Simulation summary

According to r²SCAN+rVV10, the barium aluminum selenide BaAl2Se4 (I422) has an energy above the convex hull of 9 meV per atom, an atomisation energy per atom of 4.44 eV/atom and a mass per unit volume of 4.22 g cm⁻³. When BaAl2Se4 (P4/nnc) is measured, the density is 4.18 g/cm³ (directly measured density).